Nb2V [I4/mmm]
functional: DFT (r2SCAN)
magnetic moment: 0.0 μB/atom

Fe3Ni2Pt [P3m1]
functional: LAK
magnetic moment: 1.8 μB/atom

BaCuO8S2 [P-1]
functional: DFT (r2SCAN)
magnetic moment: 0.0 μB/atom

Al3CuY3 [C2/m]
functional: DFT (r2SCAN)
magnetic moment: 0.1 μB/atom

In5Sb3SnTe [P1]
functional: HSE06+D3
magnetic moment: 0.0 μB/atom

B4HfPbTa2W [Immm]
functional: DFT (r2SCAN)
magnetic moment: 0.0 μB/atom

In2TeSe4 [I4/m]
functional: r²SCAN+rVV10
magnetic moment: 0.0 μB/atom

C4Mn2MoSi [P3m1]
functional: DFT (PBEsol)
magnetic moment: 0.5 μB/atom